{"compound": "Ba2Pd2Ga", "space_group": "R-3m, No. 166", "method": "r2SCAN+rVV10", "magnetic moment per atom [Bohr magnetons per atom]": 0.15}
{"compound": "BaZn2(AsO4)2", "space_group": "P21/c", "system": "As vacancy", "method": "HSE06", "(+2/+1) charge transition level above the VBM [eV]": 1.84, "(+2/+1) charge transition level below the CBM [eV]": 3.35, "(+1/0) charge transition level above the VBM [eV]": 2.46, "(+1/0) charge transition level below the CBM [eV]": 2.73, "(0/-1) charge transition level above the VBM [eV]": 2.86, "(0/-1) charge transition level below the CBM [eV]": 2.33}
{"compound": "IrVO4", "space_group": "I4_1md, No. 109", "method": "r2SCAN+U", "ΔHf [eV/atom]": -1.72}
{"compound": "CaScGa2", "space_group": "P4/mmm, No. 123", "method": "r2SCAN", "elastic shear modulus [GPa]": 29.3, "Young's modulus (Y) [GPa]": 75.1, "Poisson's ratio": 0.28, "volumetric mass density [g cm⁻³]": 4.39, "hydrostatic bulk modulus [GPa]": 57.2, "universal anisotropy": 4.1}
{"compound": "CuI(110) (F-43m)/AlInAs2(112) (P-4m2) [zincblende (110)], coincidence cell 2", "method": "r2SCAN+rVV10", "work of separation [J/m²]": 0.95, "shortest interfacial contact distance [Å]": 2.31, "interfacial dipole step Δ_dip [eV]": -0.15}
{"compound": "Sc3NiRh2Sn3", "space_group": "P-62m, No. 189", "method": "r2SCAN", "stiffness coefficient c11 [GPa]": 219, "stiffness coefficient c12 [GPa]": 92.2, "stiffness coefficient c13 [GPa]": 95.2, "stiffness coefficient c33 [GPa]": 146, "stiffness coefficient c44 [GPa]": 71.3}
{"compound": "PtCu5Zn6", "space_group": "Immm, No. 71", "method": "r2SCAN", "distance between the nearest copper and zinc atoms [Å]": 2.52, "distance between the nearest platinum and zinc atoms [Å]": 2.61}
{"compound": "beta-Sr2SiO4", "space_group": "P2_1/c, No. 14", "system": "Al dopant on a Si site (Al_Si)", "method": "r2SCAN with HSE06 band edges", "ZPL position for electron capture by a center of charge 0 [eV]": 4.97, "relaxation energy E_rel (electron capture, initial charge 0) [eV]": 1.45, "⟨ħω⟩ (e⁻ capture, initial q = 0) [meV]": 57, "lower-bound Huang-Rhys factor for capture of an electron by the defect with charge 0": 25.4, "classical electron capture barrier for charge state 0 [eV]": 2.13, "vertical emission energy for radiative electron capture by the 0 state [eV]": 3.52}